With DFT (PBEsol), we obtain for Co2HfSi2 [I4/mmm, tetragonal] a unit cell volume of 130.7 Å³ and a number of formula units Z of 2.
Calculations on Rb2SrZnF6 [P4/mmm, tetragonal] with DFT (PBEsol) yield a unit cell volume (10 atoms) of 175.5 Å³ and a volume per atom of 17.55 Å³.
Calculations on Ba2CN2I2 [C2/m, monoclinic] with PET-OMAD-S (machine-learned potential) yield a unit cell volume of 404.1 Å³ and a number of atoms in the cell of 14.
With r2SCAN meta-GGA, we obtain for MnFe2As3 [P63/mmc, hexagonal] a unit cell volume of 188.0 Å³ and a number of formula units Z of 2.